DFT results

When PtRhCu2 in R3m is calculated with optB88-vdW, the cell volume (hexagonal axes, Z = 3) is 163.6 Å³.
When Bi₂CdSn₂ in #139 is calculated with r²SCAN, the cell volume is 302.6 Å³, the number of formula units Z is 2 and the volume per atom is 30.26 Å³.
We ran r²SCAN on Sc₃AgRb₂F₁₂ in #166 and found that its cell volume (hexagonal axes, Z = 3) is 931.0 Å³ and its volume per atom is 17.24 Å³.
When Sr16PoTe15O64 in P2 is calculated with r²SCAN, the cell volume (Z = 1) is 1484 Å³.
When CdSn₃S₄ in #12 is calculated with rev-vdW-DF2, the cell volume is 766.0 Å³, the number of atoms in the cell is 32 and the volume per atom is 23.94 Å³.
When AgLaSb₂ in #129 is calculated with r²SCAN+rVV10, the cell volume is 211.3 Å³ and the number of formula units Z is 2.
We ran HSE06 on YTe in P-6m2 and found that its cell volume is 58.53 Å³ and its number of formula units Z is 1.
We ran r²SCAN on CuHoP₂ in #129 and found that its cell volume is 132.7 Å³, its number of formula units Z is 2 and its volume per atom is 16.59 Å³.
When RbCuZnS2 in Cmme is calculated with PBEsol, the cell volume (20 atoms) is 448.7 Å³ and the volume per atom is 22.44 Å³.
When WSe₃ in #3 is calculated with r²SCAN+rVV10, the cell volume is 1732 Å³, the number of formula units Z is 18 and the volume per atom is 24.06 Å³.
We ran r²SCAN on Tc₄C in #166 and found that its cell volume (hexagonal axes) is 187.5 Å³ and its number of formula units Z is 3.
We ran r²SCAN+D3(BJ) on Ga₃SbTe₆ in #160 and found that its cell volume (hexagonal axes) is 845.9 Å³, its number of atoms in the cell is 30 and its volume per atom is 28.20 Å³.
When TiAlB₂O₆ in #15 is calculated with r²SCAN+U, the cell volume is 318.0 Å³ and the number of atoms in the cell is 40.
We ran PET-OMat-S (machine-learned potential) on In₂AsSb in #21 and found that its cell volume is 207.7 Å³ and its number of formula units Z is 2.
When Al₂InN₃ in #8 is calculated with PBE, the cell volume (Z = 4) is 294.2 Å³.
When TiPbO₃ in #38 is calculated with LDA, the cell volume is 119.8 Å³ and the number of atoms in the cell is 10.
When Sn₂NbBa₃O₉ in #164 is calculated with r²SCAN, the cell volume (15 atoms) is 219.2 Å³ and the volume per atom is 14.61 Å³.
When Ni₅CoSi₃ in #38 is calculated with PBEsol, the cell volume (Z = 2) is 190.7 Å³ and the volume per atom is 10.59 Å³.
We ran r²SCAN on NbSiC₂ in #156 and found that its cell volume (16 atoms) is 196.3 Å³ and its volume per atom is 12.27 Å³.
When GeSe in #186 is calculated with PET-OMAD-S (machine-learned potential), the cell volume is 107.1 Å³ and the number of atoms in the cell is 4.
We ran SevenNet-0 (machine-learned potential) on GaNi₄Sc in #216 and found that its cell volume is 310.6 Å³ and its number of formula units Z is 4.
We ran PBEsol on BaSbAs in #11 and found that its cell volume is 186.9 Å³, its number of atoms in the cell is 6 and its volume per atom is 31.15 Å³.
When NiLaGe₂ in #63 is calculated with r²SCAN, the cell volume is 309.1 Å³, the number of formula units Z is 4 and the volume per atom is 19.32 Å³.
We ran r²SCAN+rVV10 on TcF₆ in #166 and found that its cell volume (hexagonal axes) is 365.0 Å³ and its number of formula units Z is 3.